First-principles data

According to r2SCAN + spin-orbit coupling, mobile holes (h⁺) in orthorhombic Al₂SiO₅ [Pnnm] has a Seebeck coefficient at 600 K and a carrier concentration of 1e+18 cm⁻³ of 777 μV/K, a Seebeck coefficient at 600 K and a carrier concentration of 1e+19 cm⁻³ of 579 μV/K, a Seebeck coefficient at 600 K and a carrier concentration of 1e+20 cm⁻³ of 382 μV/K and a Seebeck coefficient at 600 K and a carrier concentration of 1e+21 cm⁻³ of 191 μV/K.

At the r2SCAN + spin-orbit coupling level, mobile holes (h⁺) in cubic Cs₂PoBr₆ [Fm3̄m] shows a Seebeck coefficient at 600 K and a carrier concentration of 1e+18 cm⁻³ of 748 μV/K, a Seebeck coefficient at 600 K and a carrier concentration of 1e+19 cm⁻³ of 550 μV/K, a Seebeck coefficient at 600 K and a carrier concentration of 1e+20 cm⁻³ of 351 μV/K and a Seebeck coefficient at 600 K and a carrier concentration of 1e+21 cm⁻³ of 147 μV/K.

At the r2SCAN + spin-orbit coupling level, electron transport in tetragonal AlGaCu₂Te₄ [I4̄2m] (remark: The undoped crystal's own electrons and holes change the coefficient by 10 μV/K or more up to 10¹⁸ per cm³ at 600 K and up to 10¹⁹ at 900 K, and the second set's often at heavier doping and lower temperature too. Those values hang on the gap, and on giving electrons and holes the same relaxation time. r2SCAN usually makes a gap too narrow. HSE06 gives these bands a gap of 0.88 eV) shows a Seebeck coefficient at 600 K and a carrier concentration of 1e+18 cm⁻³ of -341 μV/K, a Seebeck coefficient at 600 K and a carrier concentration of 1e+19 cm⁻³ of -268 μV/K and a Seebeck coefficient at 600 K and a carrier concentration of 1e+20 cm⁻³ of -113 μV/K.

According to HSE06 + spin-orbit coupling, electron transport in tetragonal TiBa₃S₅ [I4/mcm] has a Seebeck coefficient at 600 K and a carrier concentration of 1e+18 cm⁻³ of -680 μV/K, a Seebeck coefficient at 600 K and a carrier concentration of 1e+19 cm⁻³ of -482 μV/K, a Seebeck coefficient at 600 K and a carrier concentration of 1e+20 cm⁻³ of -287 μV/K and a Seebeck coefficient at 600 K and a carrier concentration of 1e+21 cm⁻³ of -98 μV/K.

At the r2SCAN + spin-orbit coupling level, mobile holes (h⁺) in lizardite-1T (Mg₃Si₂O₉H₄) shows a Seebeck coefficient at 600 K and a carrier concentration of 1e+18 cm⁻³ of 816 μV/K, a Seebeck coefficient at 600 K and a carrier concentration of 1e+19 cm⁻³ of 618 μV/K, a Seebeck coefficient at 600 K and a carrier concentration of 1e+20 cm⁻³ of 420 μV/K and a Seebeck coefficient at 600 K and a carrier concentration of 1e+21 cm⁻³ of 222 μV/K.

At the r2SCAN + spin-orbit coupling level, mobile holes (h⁺) in orthorhombic molybdic oxide (MoO₃) [Cmcm] (remark: The undoped crystal's own electrons and holes change the coefficient by 10 μV/K or more up to 10¹⁸ per cm³ at 300 K, up to 10²⁰ at 600 K and up to 10²⁰ at 900 K, and the second set's often at heavier doping and lower temperature too. Those values, of which some even have their sign reversed, hang on the gap, and on giving electrons and holes the same relaxation time. r2SCAN usually makes a gap too narrow. HSE06 gives these bands a gap of 1.10 eV) shows a Seebeck coefficient at 600 K and a carrier concentration of 1e+18 cm⁻³ of -219 μV/K, a Seebeck coefficient at 600 K and a carrier concentration of 1e+19 cm⁻³ of -53 μV/K, a Seebeck coefficient at 600 K and a carrier concentration of 1e+20 cm⁻³ of 314 μV/K and a Seebeck coefficient at 600 K and a carrier concentration of 1e+21 cm⁻³ of 143 μV/K.

At the HSE06 + spin-orbit coupling level, electron transport in monoclinic BaP₃ [P2₁/c] shows a Seebeck coefficient at 600 K and a carrier concentration of 1e+18 cm⁻³ of -731 μV/K, a Seebeck coefficient at 600 K and a carrier concentration of 1e+19 cm⁻³ of -532 μV/K, a Seebeck coefficient at 600 K and a carrier concentration of 1e+20 cm⁻³ of -335 μV/K and a Seebeck coefficient at 600 K and a carrier concentration of 1e+21 cm⁻³ of -146 μV/K.

At the r2SCAN + spin-orbit coupling level, mobile holes (h⁺) in tetragonal Sn₃Sr₅ [I4/mcm] (remark: The undoped crystal's own electrons and holes change the coefficient by 10 μV/K or more up to 10²¹ per cm³ at 300 K, up to 10²¹ at 600 K and up to 10²¹ at 900 K, and the second set's often at heavier doping and lower temperature too. Those values, of which some even have their sign reversed, hang on the overlap, and on giving electrons and holes the same relaxation time. r2SCAN can close a real gap. HSE06 gives these bands no gap) shows a Seebeck coefficient at 600 K and a carrier concentration of 1e+18 cm⁻³ of -47 μV/K, a Seebeck coefficient at 600 K and a carrier concentration of 1e+19 cm⁻³ of -45 μV/K, a Seebeck coefficient at 600 K and a carrier concentration of 1e+20 cm⁻³ of -32 μV/K and a Seebeck coefficient at 600 K and a carrier concentration of 1e+21 cm⁻³ of 45 μV/K.

At the HSE06 + spin-orbit coupling level, holes in Sn4TeSe2S [P2/m] shows a Seebeck coefficient at 600 K and a carrier concentration of 1e+18 cm⁻³ of -31 μV/K, a Seebeck coefficient at 600 K and a carrier concentration of 1e+19 cm⁻³ of -21 μV/K, a Seebeck coefficient at 600 K and a carrier concentration of 1e+20 cm⁻³ of 84 μV/K and a Seebeck coefficient at 600 K and a carrier concentration of 1e+21 cm⁻³ of 73 μV/K.

According to r2SCAN + spin-orbit coupling, electron transport in tetragonal BeHg₃Te₄ [I4̄2m] (remark: The undoped crystal's own electrons and holes change the coefficient by 10 μV/K or more up to 10¹⁸ per cm³ at 600 K and up to 10¹⁸ at 900 K, and the second set's often at heavier doping and lower temperature too. Those values hang on the gap, and on giving electrons and holes the same relaxation time. r2SCAN usually makes a gap too narrow. HSE06 gives these bands a gap of 0.60 eV) has a Seebeck coefficient at 600 K and a carrier concentration of 1e+18 cm⁻³ of -178 μV/K and a Seebeck coefficient at 600 K and a carrier concentration of 1e+19 cm⁻³ of -84 μV/K.

At the HSE06 + spin-orbit coupling level, mobile holes (h⁺) in rhombohedral rubidium beryllium fluoroborate (RbBe₂(BO₃)F₂) [R3̄c] shows a Seebeck coefficient at 600 K and a carrier concentration of 1e+18 cm⁻³ of 778 μV/K, a Seebeck coefficient at 600 K and a carrier concentration of 1e+19 cm⁻³ of 579 μV/K, a Seebeck coefficient at 600 K and a carrier concentration of 1e+20 cm⁻³ of 381 μV/K and a Seebeck coefficient at 600 K and a carrier concentration of 1e+21 cm⁻³ of 185 μV/K.

According to r2SCAN + spin-orbit coupling, electron transport in orthorhombic VCuK₂Se₄ [Fddd] (remark: The undoped crystal's own electrons and holes change the coefficient by 10 μV/K or more up to 10¹⁹ per cm³ at 900 K, and the second set's often at heavier doping and lower temperature too. Those values hang on the gap, and on giving electrons and holes the same relaxation time. r2SCAN usually makes a gap too narrow) has a Seebeck coefficient at 600 K and a carrier concentration of 1e+18 cm⁻³ of -733 μV/K, a Seebeck coefficient at 600 K and a carrier concentration of 1e+19 cm⁻³ of -535 μV/K, a Seebeck coefficient at 600 K and a carrier concentration of 1e+20 cm⁻³ of -338 μV/K and a Seebeck coefficient at 600 K and a carrier concentration of 1e+21 cm⁻³ of -147 μV/K.

According to r2SCAN + spin-orbit coupling, mobile holes (h⁺) in orthorhombic Ga₂SrTe₄ [Cccm] (remark: The undoped crystal's own electrons and holes change the coefficient by 10 μV/K or more up to 10¹⁸ per cm³ at 600 K and up to 10¹⁹ at 900 K, and the second set's often at heavier doping and lower temperature too. Those values, of which some even have their sign reversed, hang on the gap, and on giving electrons and holes the same relaxation time. r2SCAN usually makes a gap too narrow. HSE06 gives these bands a gap of 0.85 eV) has a Seebeck coefficient at 600 K and a carrier concentration of 1e+18 cm⁻³ of 491 μV/K, a Seebeck coefficient at 600 K and a carrier concentration of 1e+19 cm⁻³ of 409 μV/K, a Seebeck coefficient at 600 K and a carrier concentration of 1e+20 cm⁻³ of 224 μV/K and a Seebeck coefficient at 600 K and a carrier concentration of 1e+21 cm⁻³ of 85 μV/K.

According to HSE06 + spin-orbit coupling, electron transport in monoclinic Sn₄Ca₃SrO₁₂ [Pm] has a Seebeck coefficient at 600 K and a carrier concentration of 1e+18 cm⁻³ of -459 μV/K, a Seebeck coefficient at 600 K and a carrier concentration of 1e+19 cm⁻³ of -265 μV/K and a Seebeck coefficient at 600 K and a carrier concentration of 1e+20 cm⁻³ of -101 μV/K.

At the HSE06 + spin-orbit coupling level, holes in InSe2 [C2/m] shows a Seebeck coefficient at 600 K and a carrier concentration of 1e+18 cm⁻³ of 611 μV/K, a Seebeck coefficient at 600 K and a carrier concentration of 1e+19 cm⁻³ of 413 μV/K, a Seebeck coefficient at 600 K and a carrier concentration of 1e+20 cm⁻³ of 221 μV/K and a Seebeck coefficient at 600 K and a carrier concentration of 1e+21 cm⁻³ of 69 μV/K.

At the r2SCAN + spin-orbit coupling level, electron transport in monoclinic distrontium titanate (Sr₂TiO₄) [P2₁/c] shows a Seebeck coefficient at 600 K and a carrier concentration of 1e+18 cm⁻³ of -722 μV/K, a Seebeck coefficient at 600 K and a carrier concentration of 1e+19 cm⁻³ of -524 μV/K, a Seebeck coefficient at 600 K and a carrier concentration of 1e+20 cm⁻³ of -332 μV/K and a Seebeck coefficient at 600 K and a carrier concentration of 1e+21 cm⁻³ of -164 μV/K.

According to HSE06 + spin-orbit coupling, holes in LiBeSb [P63mc] has a Seebeck coefficient at 600 K and a carrier concentration of 1e+18 cm⁻³ of 476 μV/K, a Seebeck coefficient at 600 K and a carrier concentration of 1e+19 cm⁻³ of 285 μV/K and a Seebeck coefficient at 600 K and a carrier concentration of 1e+20 cm⁻³ of 125 μV/K.

At the r2SCAN + spin-orbit coupling level, mobile holes (h⁺) in monoclinic MoCa₃O₆ [P2₁/c] (remark: The holes are so heavy that they may hop rather than move in bands, which the calculation assumes) shows a Seebeck coefficient at 600 K and a carrier concentration of 1e+18 cm⁻³ of 831 μV/K, a Seebeck coefficient at 600 K and a carrier concentration of 1e+19 cm⁻³ of 632 μV/K, a Seebeck coefficient at 600 K and a carrier concentration of 1e+20 cm⁻³ of 434 μV/K and a Seebeck coefficient at 600 K and a carrier concentration of 1e+21 cm⁻³ of 235 μV/K.

At the r2SCAN + spin-orbit coupling level, electron transport in tetragonal lanthanum aluminum germanide (LaAlGe) [I4₁md] (remark: The undoped crystal's own electrons and holes change the coefficient by 10 μV/K or more up to 10²⁰ per cm³ at 300 K, up to 10²¹ at 600 K and up to 10²¹ at 900 K, and the second set's often at heavier doping and lower temperature too. Those values, of which some even have their sign reversed, hang on the overlap, and on giving electrons and holes the same relaxation time. r2SCAN can close a real gap. HSE06 gives these bands no gap) shows a Seebeck coefficient at 600 K and a carrier concentration of 1e+18 cm⁻³ of 1 μV/K, a Seebeck coefficient at 600 K and a carrier concentration of 1e+19 cm⁻³ of -1 μV/K, a Seebeck coefficient at 600 K and a carrier concentration of 1e+20 cm⁻³ of -18 μV/K and a Seebeck coefficient at 600 K and a carrier concentration of 1e+21 cm⁻³ of -73 μV/K.

According to HSE06 + spin-orbit coupling, mobile holes (h⁺) in orthorhombic InNaK₂P₂ [Ibam] has a Seebeck coefficient at 600 K and a carrier concentration of 1e+18 cm⁻³ of 698 μV/K, a Seebeck coefficient at 600 K and a carrier concentration of 1e+19 cm⁻³ of 500 μV/K, a Seebeck coefficient at 600 K and a carrier concentration of 1e+20 cm⁻³ of 305 μV/K and a Seebeck coefficient at 600 K and a carrier concentration of 1e+21 cm⁻³ of 134 μV/K.

According to r2SCAN + spin-orbit coupling, electron transport in rhombohedral SrCa₂P₂O₈ [R3̄m] has a Seebeck coefficient at 600 K and a carrier concentration of 1e+18 cm⁻³ of -704 μV/K, a Seebeck coefficient at 600 K and a carrier concentration of 1e+19 cm⁻³ of -505 μV/K, a Seebeck coefficient at 600 K and a carrier concentration of 1e+20 cm⁻³ of -308 μV/K and a Seebeck coefficient at 600 K and a carrier concentration of 1e+21 cm⁻³ of -126 μV/K.

According to HSE06 + spin-orbit coupling, mobile holes (h⁺) in orthorhombic Bi₄O₄Se₃ [Amm2] has a Seebeck coefficient at 600 K and a carrier concentration of 1e+18 cm⁻³ of 566 μV/K, a Seebeck coefficient at 600 K and a carrier concentration of 1e+19 cm⁻³ of 374 μV/K and a Seebeck coefficient at 600 K and a carrier concentration of 1e+20 cm⁻³ of 178 μV/K.

At the r2SCAN + spin-orbit coupling level, electron transport in γ-trisilicon tetranitride [Fd3̄m] shows a Seebeck coefficient at 600 K and a carrier concentration of 1e+18 cm⁻³ of -560 μV/K, a Seebeck coefficient at 600 K and a carrier concentration of 1e+19 cm⁻³ of -363 μV/K, a Seebeck coefficient at 600 K and a carrier concentration of 1e+20 cm⁻³ of -177 μV/K and a Seebeck coefficient at 600 K and a carrier concentration of 1e+21 cm⁻³ of -52 μV/K.

At the HSE06 + spin-orbit coupling level, mobile holes (h⁺) in tetragonal In₂Ba₃O₅F₂ [I4/mmm] shows a Seebeck coefficient at 600 K and a carrier concentration of 1e+18 cm⁻³ of 623 μV/K, a Seebeck coefficient at 600 K and a carrier concentration of 1e+19 cm⁻³ of 424 μV/K, a Seebeck coefficient at 600 K and a carrier concentration of 1e+20 cm⁻³ of 226 μV/K and a Seebeck coefficient at 600 K and a carrier concentration of 1e+21 cm⁻³ of 53 μV/K.

According to r2SCAN + spin-orbit coupling, electron transport in rhombohedral CaMg₃C₄O₁₂ [R32] has a Seebeck coefficient at 600 K and a carrier concentration of 1e+18 cm⁻³ of -724 μV/K, a Seebeck coefficient at 600 K and a carrier concentration of 1e+19 cm⁻³ of -526 μV/K, a Seebeck coefficient at 600 K and a carrier concentration of 1e+20 cm⁻³ of -331 μV/K and a Seebeck coefficient at 600 K and a carrier concentration of 1e+21 cm⁻³ of -159 μV/K.

At the HSE06 + spin-orbit coupling level, electron transport in triclinic Sr(ClO₄)₂·4H₂O [P1̄] shows a Seebeck coefficient at 600 K and a carrier concentration of 1e+18 cm⁻³ of -506 μV/K, a Seebeck coefficient at 600 K and a carrier concentration of 1e+19 cm⁻³ of -310 μV/K and a Seebeck coefficient at 600 K and a carrier concentration of 1e+20 cm⁻³ of -134 μV/K.

According to r2SCAN + spin-orbit coupling, electron transport in tetragonal AlAg₂BO₄ [I4̄] has a Seebeck coefficient at 600 K and a carrier concentration of 1e+18 cm⁻³ of -467 μV/K, a Seebeck coefficient at 600 K and a carrier concentration of 1e+19 cm⁻³ of -272 μV/K and a Seebeck coefficient at 600 K and a carrier concentration of 1e+20 cm⁻³ of -106 μV/K.

At the HSE06 + spin-orbit coupling level, mobile holes (h⁺) in trigonal AlGaCu₂O₄ [P3̄m1] shows a Seebeck coefficient at 600 K and a carrier concentration of 1e+18 cm⁻³ of 874 μV/K, a Seebeck coefficient at 600 K and a carrier concentration of 1e+19 cm⁻³ of 675 μV/K, a Seebeck coefficient at 600 K and a carrier concentration of 1e+20 cm⁻³ of 477 μV/K and a Seebeck coefficient at 600 K and a carrier concentration of 1e+21 cm⁻³ of 275 μV/K.

According to HSE06 + spin-orbit coupling, electron transport in trigonal Cu₂YLiP₂ [P3̄m1] has a Seebeck coefficient at 600 K and a carrier concentration of 1e+18 cm⁻³ of -21 μV/K, a Seebeck coefficient at 600 K and a carrier concentration of 1e+19 cm⁻³ of -21 μV/K, a Seebeck coefficient at 600 K and a carrier concentration of 1e+20 cm⁻³ of -27 μV/K and a Seebeck coefficient at 600 K and a carrier concentration of 1e+21 cm⁻³ of -34 μV/K.

According to r2SCAN + spin-orbit coupling, electron transport in dolomite-type barium titanium borate has a Seebeck coefficient at 600 K and a carrier concentration of 1e+18 cm⁻³ of -730 μV/K, a Seebeck coefficient at 600 K and a carrier concentration of 1e+19 cm⁻³ of -532 μV/K, a Seebeck coefficient at 600 K and a carrier concentration of 1e+20 cm⁻³ of -334 μV/K and a Seebeck coefficient at 600 K and a carrier concentration of 1e+21 cm⁻³ of -146 μV/K.

According to r2SCAN + spin-orbit coupling, mobile holes (h⁺) in high-temperature barium metagermanate (remark: The holes are so heavy that they may hop rather than move in bands, which the calculation assumes) has a Seebeck coefficient at 600 K and a carrier concentration of 1e+18 cm⁻³ of 849 μV/K, a Seebeck coefficient at 600 K and a carrier concentration of 1e+19 cm⁻³ of 651 μV/K, a Seebeck coefficient at 600 K and a carrier concentration of 1e+20 cm⁻³ of 453 μV/K and a Seebeck coefficient at 600 K and a carrier concentration of 1e+21 cm⁻³ of 255 μV/K.

According to r2SCAN + spin-orbit coupling, holes in SrZnAsF [P4/nmm] (remark: The undoped crystal's own electrons and holes change the coefficient by 10 μV/K or more up to 10¹⁸ per cm³ at 900 K, and the second set's often at heavier doping and lower temperature too. Those values hang on the gap, and on giving electrons and holes the same relaxation time. r2SCAN usually makes a gap too narrow. HSE06 gives these bands a gap of 1.42 eV) has a Seebeck coefficient at 600 K and a carrier concentration of 1e+18 cm⁻³ of 646 μV/K, a Seebeck coefficient at 600 K and a carrier concentration of 1e+19 cm⁻³ of 449 μV/K, a Seebeck coefficient at 600 K and a carrier concentration of 1e+20 cm⁻³ of 260 μV/K and a Seebeck coefficient at 600 K and a carrier concentration of 1e+21 cm⁻³ of 95 μV/K.